Computed values

formula; symmetry; theory; result
CsSmGeSe4; P212121; optB86b-vdW; volume of the conventional unit cell (28 atoms) 868.0 Å³
Ca2MgPt4Sn3; P-4m2; DFT (r2SCAN); "cell volume (Z = 1) 218.1 Å³; volume per atom 21.81 Å³"
GaAl5; P-3m1; DFT (r2SCAN); "volume of the conventional unit cell 96.65 Å³; number of atoms in the cell 6"
HoCo2Ge2; I4/mmm; DFT (r2SCAN); "volume of the unit cell 156.2 Å³; number of formula units Z 2"
SrVO3F; P4/nmm; DFT (r2SCAN); "unit-cell volume 155.4 Å³; number of atoms in the cell 12"
Li2BaGeS4; I-42m; DFT (r2SCAN); "conventional cell volume 361.9 Å³; number of formula units Z 2"
open-framework silicon (Si24); -; PET-MAD-S 1.6 (machine-learned potential); "unit-cell volume (24 atoms) 523.3 Å³; volume per atom 21.80 Å³"
TiAgAl2; P4/mmm; DFT (r2SCAN); "volume of the conventional unit cell 64.44 Å³; number of formula units Z 1; volume per atom 16.11 Å³"